Simulation summary

## vertical WSeTe/Mo₀.₇₅W₀.₂₅Te₂ heterostructure of monolayers
r2SCAN+rVV10 results
interlayer adhesion energy: 17.36 meV/Å^2
interlayer distance d: 3.918 Å
interface dipole potential step: -0.057 eV

## zinc-blende Ge₀.₅Si₀.₅, Co_Ge defect
r2SCAN with HSE06 band edges results
unpaired-spin count for q = +1: 0.00
unpaired-spin count for q = 0: 1
unpaired-spin count for q = -2: 1